Calculated properties

Te$_2$O$_5$ (space group P2$_1$)
functional: HSE06
theoretical electronic band gap: 3.29 eV

K2Hg2(SO3)Cl4 (space group P21/m)
functional: HSE06
theoretical electronic band gap: 3.49 eV

H2Mn2O3 (space group P-3m1)
functional: HSE06
remark: not the ground state
theoretical electronic band gap: 1.94 eV

KH$_3$Se$_2$O$_8$ (space group P2$_1$/c)
functional: HSE06
theoretical electronic band gap: 5.83 eV

SnTaS$_3$ (space group Pnma)
functional: HSE06
theoretical electronic band gap: 0.00 eV

AcNiPuS$_4$ (space group P$\bar{1}$)
functional: r2SCAN
theoretical electronic band gap: 0.19 eV

Rb2AuAgTe2 (space group C2/m)
functional: HSE06
theoretical electronic band gap: 2.13 eV

CdZnTe2 (space group Pmc21), (110) surface, 7.7 Å film
functional: HSE06
theoretical electronic band gap: 2.37 eV

CuZn(SO$_4$)$_2$ (space group P2$_1$/c)
functional: HSE06
theoretical electronic band gap: 3.92 eV

V$_3$B$_4$ (space group Immm), +1.5% uniaxial strain along [001]
functional: r2SCAN
theoretical electronic band gap: 0.00 eV

C6H2N14O4 (space group P21/c)
functional: HSE06
theoretical electronic band gap: 3.37 eV

MgK$_2$SiTeSe$_3$ (space group Cm), on the lattice of MgTl2SiTeSe3
functional: r2SCANh
theoretical electronic band gap: 3.17 eV

Ba2Ag2TeSF2 (space group P4mm)
functional: HSE06
theoretical electronic band gap: 2.25 eV

Ti$_2$NbPd(110) surface (space group P4/mmm), 9.0 Å film
functional: PBEsol
theoretical electronic band gap: 0.00 eV

Hf$_2$Ti$_3$Ir (space group P6$_3$/mmc)
functional: r2SCAN
theoretical electronic band gap: 0.00 eV

Y$_2$Se$_3$ (space group P$\bar{3}$m1), +0.75% shear strain between [1-100] and [0001]
functional: LDA
theoretical electronic band gap: 0.97 eV

C$_{13}$H$_{19}$F$_2$NO$_5$ (space group P$\bar{1}$)
functional: HSE06
theoretical electronic band gap: 4.24 eV

Bi12TiO20 (space group I23), on the r2SCAN structure
functional: PBEsol+DMFT at 600 K, paramagnetic
theoretical electronic band gap: 3.60 eV
experiment: optical gap 2.9 eV (sillenite, approximate absorption edge)

GeSCl$_2$ (space group Pnna)
functional: HSE06
theoretical electronic band gap: 4.20 eV

Li2CuF4 (space group P4122)
functional: HSE06
theoretical electronic band gap: 5.03 eV

Ga2SbB2P5 (space group Cm), on the lattice of Ga2AlB2P5
functional: LDA
theoretical electronic band gap: 0.00 eV

cubic Rb$_3$Bi(110) surface, 6.3 Å film
functional: HSE06
theoretical electronic band gap: 0.27 eV

BaSnS$_3$ (space group R$\bar{3}$c)
functional: LDA
theoretical electronic band gap: 0.38 eV

NH$_4$LiBeF$_4$ (space group Pna2$_1$)
functional: HSE06
theoretical electronic band gap: 9.10 eV

Ba$_3$Au$_3$Ag$_2$(010) surface (space group Cmcm), 11.6 Å film
functional: PBEsol
theoretical electronic band gap: 0.00 eV

frankdicksonite (BaF$_2$)
functional: GLLB-SC
theoretical electronic band gap: 12.58 eV
experiment: band gap 10.6 eV

BaAg4Zn (space group P-6m2)
functional: HSE06
theoretical electronic band gap: 0.00 eV

TbPt2Si2 (space group I4/mmm)
functional: r2SCAN
remark: 4f levels left out
theoretical electronic band gap: 0.00 eV

Ti$_3$PdPt$_2$Si$_3$ (space group P3m1)
functional: r2SCAN
theoretical electronic band gap: 0.00 eV

Zr$_2$GaP (space group Cmcm)
functional: BEEF-vdW
theoretical electronic band gap: 0.00 eV

LaTi$_{0.25}$Sc$_{0.75}$O$_3$ (space group Pnma), disordered solid solution
functional: HSE06
theoretical electronic band gap: 2.37 eV

CeTh$_6$ZrO$_{16}$ (space group R$\bar{3}$m)
functional: HSE06
theoretical electronic band gap: 3.08 eV